Y6GeC2S3 (C2/m) | DFT (r2SCAN) | energy above hull 62 meV/atom | cohesive energy 5.93 eV/atom | states at Fermi level 0.10 per eV per atom | unenhanced Sommerfeld coefficient 2.9 mJ/(mol K²) | density 4.88 g/cm³
Co3InC (Pm-3m) | DFT (r2SCAN) | energy above hull 98 meV/atom | cohesive energy 4.74 eV/atom | states at Fermi level 0.36 per eV per atom | unenhanced Sommerfeld coefficient 4.30 mJ/(mol K²) | density 9.00 g/cm³
Pa3P4 (I-43d) | DFT (r2SCAN) | energy above hull 0.0 meV/atom | cohesive energy 6.03 eV/atom | states at Fermi level 1.37 per eV per atom | unenhanced Sommerfeld coefficient 22.61 mJ/(mol K²) | density 9.52 g/cm³ | formation energy with spin-orbit coupling -1.393 eV/atom
MgAlSi (P4/nmm) | DFT (r2SCAN) | energy above hull 104 meV/atom | cohesive energy 3.32 eV/atom | states at Fermi level 0.35 per eV per atom | unenhanced Sommerfeld coefficient 2.46 mJ/(mol K²) | density 2.46 g/cm³
AuTi3N2 (P63/mmc) | DFT (r2SCAN) | energy above hull 45 meV/atom | cohesive energy 5.96 eV/atom | states at Fermi level 0.64 per eV per atom | unenhanced Sommerfeld coefficient 9.00 mJ/(mol K²) | density 8.44 g/cm³ | formation energy with spin-orbit coupling -1.460 eV/atom
MnPd2As (Fm-3m) | DFT (r2SCAN) | energy above hull 105 meV/atom | cohesive energy 3.93 eV/atom | states at Fermi level 0.39 per eV per atom | unenhanced Sommerfeld coefficient 3.68 mJ/(mol K²) | density 9.30 g/cm³
Ta5VFe4 (P4/mmm) | DFT (r2SCAN) | energy above hull 61 meV/atom | cohesive energy 6.35 eV/atom | states at Fermi level 0.70 per eV per atom | unenhanced Sommerfeld coefficient 16.6 mJ/(mol K²) | density 13.37 g/cm³ | formation energy with spin-orbit coupling -0.057 eV/atom
Ta3Co3C (Fd-3m) | DFT (r2SCAN) | energy above hull 57 meV/atom | cohesive energy 6.82 eV/atom | states at Fermi level 0.95 per eV per atom | unenhanced Sommerfeld coefficient 15.68 mJ/(mol K²) | density 13.41 g/cm³ | formation energy with spin-orbit coupling -0.308 eV/atom
La2ScIr4Ga3 (P-4m2) | DFT (r2SCAN) | energy above hull 27 meV/atom | cohesive energy 5.75 eV/atom | states at Fermi level 0.55 per eV per atom | unenhanced Sommerfeld coefficient 13.0 mJ/(mol K²) | density 11.06 g/cm³ | formation energy with spin-orbit coupling -0.849 eV/atom
ScHf2Zr4 (R-3m) | DFT (r2SCAN) | energy above hull 49 meV/atom | cohesive energy 5.62 eV/atom | states at Fermi level 0.89 per eV per atom | unenhanced Sommerfeld coefficient 14.63 mJ/(mol K²) | density 7.79 g/cm³ | formation energy with spin-orbit coupling 0.021 eV/atom
Ca2Ir4GaSi3 (P-4m2) | DFT (r2SCAN) | energy above hull 35 meV/atom | cohesive energy 5.88 eV/atom | states at Fermi level 0.37 per eV per atom | unenhanced Sommerfeld coefficient 8.8 mJ/(mol K²) | density 9.81 g/cm³ | formation energy with spin-orbit coupling -0.906 eV/atom
silver tin diselenide (AgSnSe2) (R-3m) | DFT (r2SCAN) | energy above hull 0.0 meV/atom | cohesive energy 3.13 eV/atom | states at Fermi level 0.24 per eV per atom | unenhanced Sommerfeld coefficient 2.28 mJ/(mol K²) | density 6.92 g/cm³ | formation energy with spin-orbit coupling -0.331 eV/atom; vs measured: AgSnSe2 (Fm-3m): formation enthalpy -124.9 kJ/mol (298 K); AgSnSe2 (cubic, Fm-3m): density 6.97 g/cm³
MnZn6 (Fm-3m) | DFT (r2SCAN) | energy above hull 19 meV/atom | cohesive energy 1.76 eV/atom | states at Fermi level 0.19 per eV per atom | unenhanced Sommerfeld coefficient 3.08 mJ/(mol K²) | density 7.06 g/cm³
BaMgPd (P4/nmm) | DFT (r2SCAN) | energy above hull 6 meV/atom | cohesive energy 3.11 eV/atom | states at Fermi level 0.30 per eV per atom | unenhanced Sommerfeld coefficient 2.13 mJ/(mol K²) | density 5.20 g/cm³
BaAuSn3 (I4mm) | DFT (r2SCAN) | energy above hull 0.0 meV/atom | cohesive energy 3.61 eV/atom | states at Fermi level 0.23 per eV per atom | unenhanced Sommerfeld coefficient 2.75 mJ/(mol K²) | density 8.02 g/cm³ | formation energy with spin-orbit coupling -0.567 eV/atom
Ni9Cu2Zn (P4/mmm) | DFT (r2SCAN) | energy above hull 44 meV/atom | cohesive energy 4.26 eV/atom | states at Fermi level 0.78 per eV per atom | unenhanced Sommerfeld coefficient 22.0 mJ/(mol K²) | density 9.24 g/cm³